DFT results

According to hybrid DFT (HSE06), Sc on Hf's site next to Y on Hf's site in HfO2 in Pca21 (remark: the host may rearrange around Sc_Hf–Y_Hf(+1); a lower state of Sc_Hf–Y_Hf(+1) may be missing) has a net spin moment (charge +1) of 1 μB.

According to PET-MAD-S 1.6 (machine-learned potential), orthorhombic LaZnAl(100) in Imm2 (9.2 Å thin film) has a surface energy of 1.18 J/m2.